formula; space group; system; theory; remark; m_e* [m₀]
CuFe(PO4)2; R3; -; r²SCAN+U; -; 5.20
Cs2SiS3; C2/m; -; r2SCAN meta-GGA; -; 1.56
NiTa2Cl12; P-1; -3.6% [100] uniaxial strain, lateral dimensions fixed; HSE06 hybrid DFT; doubtful; 2.70
Tl4BiF7; C2/m; -; r²SCAN+rVV10; -; 0.61
CuAuF5; C2/c; -; r²SCAN+rVV10; -; 11.00
CsOsF6; R-3m; -; DFT-LDA; -; 3.37
Mg2SiGeO6; C2/m; 1 + 1 superlattice; mBJ; -; 0.42
SrBiBSe4; C2/m; -; r²SCAN+rVV10; -; 0.55
Na3La2PuSe6; C2/m; -; r²SCAN+rVV10; -; 20.00
SrPtO3; P63mc; -; r2SCAN meta-GGA; -; 1.92
Dy3ONS2; C2/m; -; r2SCAN meta-GGA; -; 1.00
C6H4Br2O; P21/c; -; r²SCAN+rVV10; -; 2.80
GGG (Gd3Ga5O12); -; -; r2SCAN meta-GGA; -; 0.35
CsTlBr2; R-3m; -; r²SCAN+rVV10+SOC; -; 0.49
Rb2CdSbH; P21/m; -; r²SCAN+rVV10; -; 0.26
Cs2K3NaBr6; C2/m; -; r²SCAN+rVV10; -; 0.39